Calculated properties

Ni3Rh2B2 (space group No. 12) was studied in r2SCAN, where its elastic tensor component C44 equals 127 GPa, its elastic tensor component C55 equals 86.1 GPa, its elastic tensor component C66 equals 121 GPa, its elastic tensor component C15 equals 6.0 GPa and its elastic tensor component C25 equals -20.9 GPa. Pt7ZnGe2 (space group No. 139) was studied in r2SCAN, where its ε_1 at 633 nm equals -4.2 and its Im(ε) at 633 nm equals 25.